HSE06 + spin-orbit coupling run on interface of GaAs0.125P0.875 with Al0.0625Ga0.9375P, pseudomorphic on GaP(001) finished: conduction-band edge of Al0.0625Ga0.9375P above that of GaAs0.125P0.875 = -0.020 eV, valence-band edge of GaAs0.125P0.875 above that of Al0.0625Ga0.9375P = 0.150 eV, calculated energy gap of GaAs0.125P0.875 = 2.095 eV, calculated energy gap of Al0.0625Ga0.9375P = 2.225 eV